DFT results

- NiAu in R-3m, no. 166: EAM (force field) cell volume (hexagonal axes, 6 atoms) 85.64 Å³
- Ni2Sn3 in P63/mmc, no. 194: DFT (PBEsol) conventional cell volume 184.3 Å³, number of atoms in the cell 10, volume per atom 18.43 Å³
- Fe5Al6 in Immm, no. 71: DFT (r2SCAN) unit cell volume 291.9 Å³, number of formula units Z 2
- anti-K2NiF4-type Ca4Bi2O: PET-OMAD-S (machine-learned potential) volume of the unit cell 359.9 Å³, number of atoms in the cell 14